Task: estimate the HSE12 result for Mo2W2GeSi7 (space group P4mm).
Answer: unit cell volume (12 atoms) 161.1 Å³

Q: What does SG4 give for gamma''-Ni3Nb?
A: The volume of the conventional unit cell (Z = 2) is 95.36 Å³ and the volume per atom is 11.92 Å³.

Q: What does SevenNet-0 (machine-learned potential) give for Mo2LaLiO8 (space group I-4)?
A: The cell volume (Z = 2) is 335.0 Å³ and the volume per atom is 13.96 Å³.

Q: What does r2SCAN meta-GGA give for Sn2Pd3Ge (space group P2_1/c)?
A: The volume of the unit cell is 440.4 Å³, the number of atoms in the cell is 24 and the volume per atom is 18.35 Å³.

Task: estimate the DFT (PBEsol) result for YNi4In (space group F-43m).
Answer: unit-cell volume 335.5 Å³, number of atoms in the cell 24 and volume per atom 13.98 Å³

Task: estimate the HSE06 hybrid DFT result for La2MgSiO6 (space group R-3).
Answer: conventional cell volume (hexagonal axes) 330.0 Å³, number of atoms in the cell 30 and volume per atom 11.00 Å³

Task: estimate the r2SCAN+rVV10 result for SnIn6Cu3TlTe13 (space group R3).
Answer: unit-cell volume (hexagonal axes, 72 atoms) 2408 Å³ and volume per atom 33.44 Å³

Task: estimate the r2SCAN+U result for Mn3NbP6O24 (space group R3).
Answer: unit cell volume (hexagonal axes) 1267 Å³ and number of formula units Z 3